Simulation summary

| Formula | Space group | Case | Method | Remark | Result |
|---|---|---|---|---|---|
| N6Nb5 | P63/mcm | at 600 kelvin | r²SCAN | - | third- to second-order force ratio F_3/F_2 in percent at classical thermal displacements 17; 4ph percentage of the scattering rate of heat-carrying modes 20; percentage contribution of tunneling to thermal conductivity 7 |
| BaCa2PdO5 | Immm | - | r²SCAN | - | zz component of the Ba electric-field-gradient tensor in its principal axis system 14.6 ×10²¹ V/m²; EFG asymmetry parameter η at the Ba site 0.15; absolute value of the nuclear quadrupole coupling constant of barium 83.1 MHz; highest nuclear quadrupole resonance frequency of barium 41.7 MHz; zz component of the Ca electric-field-gradient tensor in its principal axis system -2.18 ×10²¹ V/m²; EFG asymmetry parameter η at the Ca site 0.47 |
| AuLaOTe | Cmme | - | r²SCAN | - | electron density-of-states effective mass 1.2 mₑ; conduction band effective density of states N_c at 300 K 3.2e+19 cm^-3; energy distance from the lowest conduction band to the next 0.69 eV; hole effective mass m_p* 0.36 mₑ; valence-band density-of-states effective mass 0.46 mₑ; valence-band effective DOS at 300 K 7.8e+18 cm^-3 |
| CoNd2O14S2Te2 | P-1 | at 300 kelvin | r2SCAN+U | - | median velocity of the phonons responsible for heat conduction 2.2 km/s |
| cubic AlSb(110) grown on tetragonal CuInTe2(110), coincidence cell 2 | - | - | r2SCAN+rVV10 with HSE06 band edges | this method missed its lab check | E_v(AlSb) - E_v(CuInTe2) -0.05 eV; E_c(AlSb) - E_c(CuInTe2) 0.67 eV |
| a-Al2O3 with a largely disordered CaMo overlayer, interfacial oxygen 2 nm⁻² | - | - | r2SCAN with HSE06 band edges | a learned potential made the glass; doubtful | p-SBH 5.202 eV |
| C4H14Cl4HgN2 | P21/c | - | r2SCAN+rVV10 | - | N 2p electron count per atom (filled states) 3.9; band center ε_2p − E_VBM of occupied N states -7.85 eV; H 1s electron count per atom (filled states) 0.6; band center ε_1s − E_VBM of occupied H states -5.92 eV; Hg 5d electron count per atom (filled states) 10; band center ε_5d − E_VBM of occupied Hg states -5.41 eV |
| GdCrTeO6 | P-31c | at 300 K | r2SCAN+U | - | phonon frequency below which 50% of the heat is carried 72 1/cm; phonon frequency below which 90% of the heat is carried 252 1/cm |
| As2Li3Y | P-3m1 | - | PET-MAD-S 1.6 (machine-learned potential) | - | lowest Γ-point phonon frequency excluding acoustic modes (imaginary reported as negative) 128.1 1/cm |
| La2O9Th3 | I-4m2 | - | HSE06 | - | computed VBM–CBM gap 4.41 eV |
| Bi2Co2Y7 | Imm2 | - | r²SCAN | - | max. atomic-sphere spin moment m_s 1.37 μB; energy by which the best altermagnetic configuration is favored over the best non-altermagnetic one -8.8 meV per magnetic atom |
| O6Rh2Te | P42/mnm | valence-band holes | r2SCAN with spin–orbit coupling | The undoped crystal's own electrons and holes change the coefficient by 10 μV/K or more up to 10²⁰ per cm³ at 300 K, up to 10²¹ at 600 K and up to 10²¹ at 900 K, and the second set's often at heavier doping and lower temperature too. Those values, of which some even have their sign reversed, hang on the gap, and on giving electrons and holes the same relaxation time. r2SCAN usually makes a gap too narrow. HSE06 gives these bands a gap of 1.50 eV | largest ratio of power factor to scattering time at 300 K 14 ×10¹⁰ W/(m K² s); largest ratio of power factor to scattering time at 600 K 6.2 ×10¹⁰ W/(m K² s) |
| P63/mmc Hf(10-11) on Cm B4C(010) | - | - | r2SCAN+rVV10 | - | shortest interatomic distance across the interface 2.21 Å; interface dipole -0.636 eV |
| Hf3O4Zr9 | R32 | - | r²SCAN | - | formation energy per atom -1.50 eV atom⁻¹ |
| Ni5O24P6V | R3 | - | r2SCAN+U | - | m_n* parallel to the (001) plane 7.5 mₑ |
| YBO3 | Cmcm | - | r2SCAN shifted to the HSE06 gap | - | refractive index n_a at 589 nm 1.79; real part of the refractive index for E ∥ b at 589 nm 1.80; n (E ∥ c, λ = 589 nm) 1.81 |
| Sr3Ga3N5 | P-1 | - | Boltzmann equation in r2SCAN | - | r2SCAN BTE coherent share of κ_lat at 300 K 9.38 %; lattice thermal conductivity anisotropy ratio κ_max/κ_min at 300 K (BTE, r2SCAN) 1.31; κ_lat along the lowest-conductivity axis (T = 300 K, r²SCAN) 3.29 W/mK; mean relative spectral width of the phonon modes at 300 K from Boltzmann transport theory at the r²SCAN level 1.98 %; direction-averaged lattice contribution to the thermal conductivity at 300 K from Boltzmann transport theory at the r2SCAN level 3.68 W/mK |
| cubic SeZn | - | Li-Al pair (Li_Zn–Al_Zn) | r²SCAN | - | ΔE relative to the closest pair (lowest found, q = 0, d = 5.67 Å) 0.13 eV |
| Pt2SrZn2 | I4/mmm | - | r²SCAN | - | computed fundamental gap including spin–orbit effects 0.00 eV |
| AsMgPSi | I212121 | O replacing As, at the defect's most favorable μ limit | r2SCAN with HSE06 band edges | - | ΔH_f (E_F = E_VBM + E_g/2) 2.23 eV |
| BaCoF4 | I4/mcm | - | r2SCAN+U | - | Curie-Weiss temperature θ_CW 0.38 K |
| AsFeNa | P4/nmm | - | r²SCAN | - | net magnetic moment μ 0.00 Bohr magnetons per atom |
| InN3Y4 | P63/mmc | - | r²SCAN | - | interband contribution to ε_2 at 3 eV 5.0; interband contribution to ε_2 at 5 eV 5.9 |
| Pb3Se3TeZn | R3m | - | MACE-MPA-0 (machine-learned potential) | - | formation energy per atom -0.44 eV atom⁻¹ |
| B4Rh5Y2 | Fmmm | - | r²SCAN | - | interband contribution to ε_2 at 0.5 eV 29; interband contribution to ε_2 at 0.75 eV 33; interband contribution to ε_2 at 1 eV 32; interband contribution to ε_2 at 1.25 eV 31; interband contribution to ε_2 at 1.5 eV 27; interband contribution to ε_2 at 2 eV 20 |
| NbSbTi2 | Ama2 | - | LAK | doubtful: it includes the strain energy of another functional's geometry | formation energy per atom -0.33 eV atom⁻¹ |
| Al2La4O9 | P21/c | H interstitial, at the defect's most favorable μ limit | r2SCAN with HSE06 band edges | - | ΔH_f (E_F = E_VBM + E_g/2) 0.66 eV |
| Cu3PdSr4 | Pmm2 | - | r²SCAN | - | optical reflectivity R at 450 nm 43 %; optical reflectivity R at 550 nm 56 %; optical reflectivity R at 633 nm 60 %; optical reflectivity R at 650 nm 60 % |
| Ni3S8Ta2 | Pbam | at 300 kelvin | r²SCAN | - | lattice contribution to the thermal conductivity parallel to a 7.1 W/mK; phonon thermal conductivity along b 4.7 W/mK; phonon thermal conductivity parallel to c 38 W/mK |
| C13H15BrO3 | P21 | - | r2SCAN+rVV10 | - | mean net atomic charge of C from Bader analysis 0.18 e; mean net atomic charge of H from Bader analysis 0.08 e; mean net atomic charge of O from Bader analysis -1.15 e; mean net atomic charge of Br from Bader analysis -0.08 e |
| AlCsF6Zn | Imma | - | r2SCAN with spin–orbit coupling | - | spin splitting ΔE_VB 0.00 meV; coefficient α of the SOC-induced valence-band spin splitting 0.00 eV Å; conduction-band spin splitting Δ_c 0.00 meV; spin-splitting strength α in the conduction band 0.00 eV Å |
| Ga2Nb | Pnma | - | r²SCAN | - | C11 282 GPa; C12 121 GPa; C13 69.6 GPa; C22 248 GPa; C23 76.6 GPa; C33 234 GPa |